First-principles data

With r2SCAN+U, we obtain for BaCrO₄Rb in Pnma a main component V_zz of the EFG tensor at Rb of 2.62 ×10²¹ V/m², an electric field gradient asymmetry η at the rubidium nucleus of 0.47, a size of the Rb NMR quadrupolar coupling C_Q of 8.45 MHz, a highest NQR transition frequency for Rb of 4.38 MHz, a main component V_zz of the EFG tensor at Ba of -10.9 ×10²¹ V/m² and an electric field gradient asymmetry η at the barium nucleus of 0.68.
With r²SCAN, we obtain for La2AgCuO2Te2 in P-4m2 a main component V_zz of the EFG tensor at Cu of -0.79 ×10²¹ V/m², an electric field gradient asymmetry η at the copper nucleus of 0.00, a size of the Cu NMR quadrupolar coupling C_Q of 4.20 MHz, a highest NQR transition frequency for Cu of 2.10 MHz, a main component V_zz of the EFG tensor at Te of 10.9 ×10²¹ V/m² and an electric field gradient asymmetry η at the tellurium nucleus of 0.18.